Ta8Nb2Pd (C2/m) | DFT (r2SCAN) | d_min(Nb–first shell) 2.836 Å | maximum distance from Nb to its first-shell neighbors 2.849 Å